{"formula": "SnSi₂O₆", "sg": "C2/c, monoclinic", "xc": "rigid-ion Morse (force field)", "conventional cell volume (36 atoms) [Å³]": 440.2}
{"formula": "Mg3CuGa2Al3", "sg": "P-62m", "xc": "r2SCAN+SOC", "unit cell volume (9 atoms) [Å³]": 155.9}
{"formula": "NiPbF₆", "sg": "R3̄, rhombohedral", "xc": "DFT-r2SCAN", "volume of the conventional unit cell (hexagonal axes) [Å³]": 320.6, "number of formula units Z": 3}
{"formula": "SnPbS₂", "sg": "C2/m, monoclinic", "xc": "DFT (LDA)", "volume of the conventional unit cell [Å³]": 380.4, "number of formula units Z": 4}
{"formula": "Mn₂NaTe₃", "sg": "P3̄m1, trigonal", "xc": "DFT-r2SCAN", "unit cell volume [Å³]": 158.6, "number of atoms in the cell": 6}
{"formula": "Sn₂Mg₂As₃P", "sg": "C2, monoclinic", "xc": "DFT-r2SCAN", "unit cell volume [Å³]": 431.4, "number of atoms in the cell": 16}
{"formula": "Ni₂GeSi", "sg": "P2₁/m, monoclinic", "xc": "SevenNet-0 (machine-learned potential)", "volume of the conventional unit cell [Å³]": 103.2, "number of formula units Z": 2}
{"formula": "CdCu₂SiO₄", "sg": "P3̄m1, trigonal", "xc": "SevenNet-l3i5 (machine-learned potential)", "cell volume V [Å³]": 97.76, "number of atoms in the cell": 8}